Ir (111) grown on Sr3SiO (100) / r2SCAN+rVV10 / shortest distance across the interface 2.38 Å / interfacial dipole energy 3.50 eV